First-principles data

Within r2SCAN+U, Li12Mn2O9 (P1) is found to have a shortest Mn–O bond length of 1.84 Å and a shortest Li–O bond length of 1.85 Å.

Within DFT (r2SCAN), LuScO3 (P63cm) is found to have a shortest Sc–O bond length of 2.03 Å and a shortest Lu–O bond length of 2.24 Å.

Ni9Al2Sb (P4/mmm) was studied in DFT (r2SCAN), where its shortest Ni–Al bond length equals 2.48 Å, its closest Ni–Ni contact distance equals 2.48 Å and its shortest Ni–Sb bond length equals 2.54 Å.

Within r2SCAN+rVV10, RbNaPb2I6 (R3) is found to have a shortest Pb–I bond length of 3.17 Å, a shortest Na–I bond length of 3.23 Å and a shortest Rb–I bond length of 3.52 Å.